Calculated properties

Task: estimate the r2SCAN meta-GGA result for Sc4PtGa12 (Im-3m).
Answer: shear modulus 55.7 GPa, Young's modulus 140 GPa, Poisson ratio 0.26, density 6.95 g/cm³, hydrostatic bulk modulus 97.3 GPa and universal anisotropy index 0.01

Q: What does r2SCAN meta-GGA give for CsSnF3 (Pnma)?
A: The shear modulus is 8.8 GPa, the Young's modulus is 22.5 GPa, the Poisson ratio is 0.28, the density is 4.58 g/cm³, the hydrostatic bulk modulus is 13.7 GPa and the universal anisotropy index is 2.0.